First-principles data

ilmenite-type zinc metasilicate (space group R3̄) by AM05 -> calculated maximum gap around the Fermi energy 3.998 eV, calculated occupied-unoccupied gap 3.998 eV
BaMgLa2O5 (space group Immm), neutral La vacancy, 45-atom cell by HSE06 -> calculated maximum gap around the Fermi energy 2.300 eV, highest spin moment of any atom 0.586 μ_B